Simulation summary

SrBi6V4O20 in P-1 / r²SCAN / unit cell volume (Z = 1): 461.9 Å³
AlGeP in P3m1 / PBEsol0 / unit cell volume: 126.0 Å³ / number of formula units Z: 2
CrMoRu6 in P-6m2 / SevenNet-l3i5 (machine-learned potential) / unit cell volume (Z = 1): 111.8 Å³ / volume per atom: 13.97 Å³
MoIrP in Pnma / r²SCAN / unit cell volume: 166.2 Å³ / number of atoms in the cell: 12
SrCaAu2Ga2 in P-3m1 / GGA-PBEsol / unit cell volume: 134.2 Å³ / number of formula units Z: 1
tungsten oxytetrachloride (WOCl4) in I4 / HSE / unit cell volume (12 atoms): 365.5 Å³
Cs4RbGdTe4 in I222 / GGA-PBE / unit cell volume (Z = 2): 1158 Å³
Zn3Mn in Pm-3m / GGA-PBEsol (remark: not the ground state) / unit cell volume (Z = 1): 51.82 Å³
BaAg2 in P6/mmm / r²SCAN / unit cell volume: 89.22 Å³ / number of atoms in the cell: 3
TlBiF6 in R-3m / r²SCAN / unit cell volume (hexagonal axes): 415.7 Å³ / number of atoms in the cell: 24
MgScB4 in Immm / PET-OMat-S (machine-learned potential) / unit cell volume (Z = 2): 118.0 Å³
AlB2-type scandium diboride / r²SCAN / unit cell volume: 30.15 Å³ / number of atoms in the cell: 3
KMg3CdP3 in Pmm2 / PET-OMat-S (machine-learned potential) / unit cell volume: 194.4 Å³ / number of formula units Z: 1 / volume per atom: 24.30 Å³
HfV2O4 in I41/amd / HSE / unit cell volume (28 atoms): 290.8 Å³ / volume per atom: 10.39 Å³
RhCu4 in I4/m / MACE-MPA-0 (machine-learned potential) / unit cell volume (10 atoms): 125.3 Å³
MgCrO2 in P2/c / GGA-PBE / unit cell volume (Z = 2): 83.28 Å³ / volume per atom: 10.41 Å³